DFT results

Within GGA-PBEsol, the Li-Mg compound LiMg₇ [P6̄m2] is found to have a unit cell volume (8 atoms) of 176.5 Å³ and a volume per atom of 22.06 Å³. Within GGA-PBE, AuB3P3 [Pm] is found to have a cell volume V (Z = 1) of 116.0 Å³. Er2GeI2 [R-3m] was studied in optB86b-vdW, where its volume of the conventional unit cell (hexagonal axes, Z = 3) equals 468.8 Å³. Within r²SCAN, Li₄OS [P4̄3m] is found to have a volume of the conventional unit cell of 102.4 Å³ and a number of formula units Z of 1. Within GGA-PBEsol, TlK₂SbS₃ [P2₁3] is found to have a cell volume (Z = 4) of 817.9 Å³ and a volume per atom of 29.21 Å³. W2MoN3 [Amm2] was studied in BLYP, where its volume of the conventional unit cell equals 129.1 Å³, its number of formula units Z equals 2 and its volume per atom equals 10.76 Å³. Within HSE06, copper iridium sulfide (CuIrS₂) [R3̄m] is found to have a unit cell volume (hexagonal axes) of 222.0 Å³ and a number of atoms in the cell of 12. Within HSEsol, SrCuCl4 [I4/mcm] (remark: not the ground state) is found to have a cell volume V of 580.4 Å³ and a number of formula units Z of 4.